crystal & space group & theory & result \\
\hline
C11b NbSi2 & I4/mmm & r2SCAN+rVV10 & volume of the conventional unit cell 87.49 Å³; number of atoms in the cell 6 \\
NaTa$_7$Sn$_2$C$_6$ & R3m & LDA & cell volume V (hexagonal axes) 639.8 Å³; number of formula units Z 3 \\
KBe$_4$As$_3$ & P4/mmm & r²SCAN & conventional cell volume 139.0 Å³; number of formula units Z 1; volume per atom 17.37 Å³ \\
SrInON & R3m & r²SCAN & volume of the unit cell (hexagonal axes) 178.1 Å³; number of formula units Z 3; volume per atom 14.84 Å³ \\
TiTaNiAu & P4mm & r²SCAN & unit cell volume 61.68 Å³; number of atoms in the cell 4; volume per atom 15.42 Å³ \\
BaSrTiS$_4$ & I4mm & GGA-PBEsol & unit cell volume 331.7 Å³; number of formula units Z 2; volume per atom 23.69 Å³ \\
α-quartz GeO2 & P3221 & r²SCAN & unit cell volume (9 atoms) 122.3 Å³ \\
HfCu2 & P6/mmm & GGA-PBEsol & cell volume V 43.56 Å³; number of formula units Z 1 \\
NaCl-type HfC & - & MACE-MPA-0 (machine-learned potential) & unit cell volume (Z = 4) 100.6 Å³; volume per atom 12.57 Å³ \\
Sn$_2$S$_3$ & C2/m & optB86b-vdW & unit cell volume (Z = 2) 231.3 Å³ \\
Zr4WN4 & I4/m & GGA-PBEsol & unit cell volume (18 atoms) 223.5 Å³ \\
high-temperature cubic Ni$_3$Sn & - & LDA & cell volume V 193.0 Å³; number of formula units Z 4 \\
Ga$_2$Al$_2$NSb$_3$ & P3m1 & r²SCAN & volume of the unit cell 193.6 Å³; number of atoms in the cell 8 \\
PbTe & P$\bar{6}$m2 & GGA-PBEsol & unit-cell volume 67.43 Å³; number of atoms in the cell 2 \\
Co$_2$Ni$_2$GeSi$_3$ & Pm & GGA-PBE & volume of the unit cell 99.36 Å³; number of formula units Z 1 \\
MoB$_2$ & Pmmn & PET-OMAD-S (machine-learned potential) & unit-cell volume 56.07 Å³; number of formula units Z 2 \\
SnHfO4 & Cmmm & MACE-MPA-0 (machine-learned potential) & unit-cell volume 152.3 Å³; number of formula units Z 2; volume per atom 12.69 Å³ \\
ZrMoN$_2$ & R$\bar{3}$m & GGA-PBEsol & cell volume (hexagonal axes) 129.3 Å³; number of atoms in the cell 12; volume per atom 10.77 Å³ \\
AuAl & Pnma & r²SCAN & unit cell volume 138.1 Å³; number of atoms in the cell 8; volume per atom 17.26 Å³ \\
Nb2CN & R-3m & r2SCAN+rVV10 & cell volume (hexagonal axes) 132.4 Å³; number of atoms in the cell 12 \\
NbWO4 & Cmmm & PET-MAD-S 1.6 (machine-learned potential) & unit cell volume (12 atoms) 136.3 Å³; volume per atom 11.36 Å³ \\
KCuF$_4$ & Cmcm & r²SCAN & cell volume 344.6 Å³; number of atoms in the cell 24 \\
LiZr$_3$ & Pmmn & GGA-PBEsol & conventional cell volume (8 atoms) 165.1 Å³ \\
Zr$_2$Ga & I4/mcm & GGA-PBEsol & cell volume V 236.5 Å³; number of formula units Z 4 \\